DFT results

* RaNiF4 (Cmc21, #36): r2SCAN+U cell volume 358.8 Å³, number of formula units Z 4